rhombohedral Ni₃S₂ / r²SCAN / average vibrational frequency of the nickel atoms: 201 cm^-1 / average vibrational frequency of the sulfur atoms: 298 cm^-1
MgAl4S7 (Pmn21) / r²SCAN / Pugh's ratio B/G: 1.37 / longitudinal wave velocity: 5.08 km/s / transverse elastic wave velocity vt: 3.09 km/s / average sound speed v_avg: 3.41 km/s / θD: 353 K / minimum lattice thermal conductivity κ_min: 0.76 W/mK
Zr₂ZnGe (P2₁/m) / r²SCAN / N_4d(EF) of Zr in states/(eV·Zr atom): 0.99 / N_3d(EF) of Zn in states/(eV·Zn atom): 0.026 / N_4s(EF) of Ge in states/(eV·Ge atom): 0.010 / N_4p(EF) of Ge in states/(eV·Ge atom): 0.076
(010)-oriented Pd₇Se₄ surface (P2₁2₁2), outermost layer Pd, subsurface PdSe₂ and, on the other side, outermost layer Pd, subsurface PdSe / r²SCAN / avg. surface energy γs: 0.93 J/m² / average tensile surface stress (τ11 + τ22)/2: 1.3 N/m